Simulation summary

MgPdBr6 [Pnn2, No. 34] / r2SCAN+rVV10 / cell volume 417.4 Å³ / number of formula units Z 2
BaFePtP2 [F222, No. 22] / r2SCAN meta-GGA / cell volume 404.4 Å³ / number of atoms in the cell 20 / volume per atom 20.22 Å³
cassiterite (tin dioxide) / r2SCAN+U / conventional cell volume 72.54 Å³ / number of formula units Z 2
alpha-silver gallium oxide / r2SCAN meta-GGA / cell volume (hexagonal axes) 143.6 Å³ / number of formula units Z 3
Na2RaCdAs2 [Pmc2_1, No. 26] / r2SCAN+rVV10 / cell volume V 337.9 Å³ / number of formula units Z 2
BaAu2Ga2 [Pnma, No. 62] / r2SCAN meta-GGA / cell volume 460.8 Å³ / number of formula units Z 4 / volume per atom 23.04 Å³
Po3TeCl4 [Cm, No. 8] / PET-MAD-S 1.6+D3(BJ) (machine-learned potential) / volume of the conventional unit cell (Z = 2) 482.5 Å³ / volume per atom 30.16 Å³
BiSb3Se6 [Pm, No. 6] / SCAN+rVV10 / volume of the conventional unit cell 276.8 Å³ / number of atoms in the cell 10
ZrSn2S6 [P-31c, No. 163] / r2SCAN+D3(BJ) / cell volume 417.5 Å³ / number of atoms in the cell 18
TiCuAl5 [P4/mmm] / DFT-LDA / unit cell volume (Z = 1) 106.0 Å³
AgAl3Sb2Te2 [P-4m2, No. 115] / r2SCAN+rVV10 / cell volume V 238.0 Å³ / number of formula units Z 1
Ca2Ni3P4 [P-4m2, No. 115] / r2SCAN meta-GGA / unit cell volume (9 atoms) 137.6 Å³